First-principles data

DD-RSH-CAM gives chlorine incorporated on the oxygen sublattice (ClO) in tetragonal BaO3Ti (space group P4mm, tetragonal) (Wyckoff position 1b at (0.5, 0.5, 0.04)) (remark: further charges may be stable; By its imaginary polar vibration the perfect crystal would distort at 0 K, and these numbers are for the undistorted form) a ZPL energy for hole capture by the 0 charge state of 3.21 eV, an E_rel (h⁺ capture at q = 0) of 0.86 eV, a mean phonon energy ħω for hole capture at q = 0 of 87 meV, a lower-bound estimate of the Huang–Rhys parameter S for hole trapping in charge state 0 of 9.9, a classical barrier for nonradiative hole capture in charge state 0 of 1.60 eV and a free-to-bound emission peak (radiative hole capture, initial q = 0) of 2.35 eV. DFT (r2SCAN) predicts that Ag2O7S2 (space group P-1, triclinic) has a max. polar LO freq. of 1319 1/cm. PET-MAD-S 1.6+D3(BJ) (machine-learned potential) predicts that a nanosheet of ClSbSe (space group C2/m, monoclinic) (2-layer-thick film) has a cleavage energy E_cl of 0.3 J/m^2. DFT (r2SCAN) predicts that CuF3 (space group R-3c) (remark: without LO-TO splitting) has a maximum zone-center phonon frequency (no LO-TO splitting) of 562 1/cm. r²SCAN+rVV10 gives C10H24CdCl2N4S2 (space group P-1, triclinic) a ΔE(VB1–VB2) of 0.19 eV. DFT (r2SCAN) gives As2Mo (space group Cmc2_1, orthorhombic) a cell parameter a of 3.276 angstrom, a lattice parameter b of 11.77 angstrom, a c-axis lattice parameter of 5.321 angstrom, a density of 7.958 g/cm³, a ⟨d_NN⟩ of 2.466 angstrom and a shortest As–neighbor distance in the first coordination shell of 2.404 angstrom. DFT (r2SCAN) gives C2InTeZr4 (space group P-6m2, hexagonal) an Im ε_inter at ħω = 0.5 eV of 43, an Im ε_inter at ħω = 0.75 eV of 45, an Im ε_inter at ħω = 1 eV of 35, an Im ε_inter at ħω = 1.25 eV of 24, an Im ε_inter at ħω = 1.5 eV of 19 and an Im ε_inter at ħω = 2 eV of 15. r²SCAN+rVV10 gives P2Rb3S8Sm (space group P2_1, monoclinic) (remark: 4f levels left out) an energy above hull (E_hull) of 0.0 meV/atom and a density of 3.26 g/cm³.